Calculated properties

| Compound | Space group | lab value | Functional | Result |
|---|---|---|---|---|
| Ga<sub>2</sub>S<sub>3</sub> (gallium sulfide) | I4<sub>1</sub>md | Ga2S3 (γ, F-43m): zone-centre LO phonon = 10.8 THz (298 K, infrared reflectivity) | r2SCAN+rVV10 | maximum phonon frequency 418 cm⁻¹; highest zone-centre LO frequency 414 cm⁻¹; ⟨ω<sub>ph</sub>⟩ 229 cm⁻¹; Debye temperature θ<sub>D</sub> from the average phonon frequency 440 K; widest phononic band gap 23 cm⁻¹; ZPE 42.7 meV per atom |
| MgSnTeO<sub>6</sub> | P321 | - | r2SCAN | maximum phonon frequency 794 cm⁻¹; ⟨ω<sub>ph</sub>⟩ 407 cm⁻¹; Debye temperature θ<sub>D</sub> from the average phonon frequency 782 K; widest phononic band gap 7 cm⁻¹; ZPE 75.8 meV per atom; specific heat c<sub>v</sub> at 298 K 0.439 kJ/(kg K) |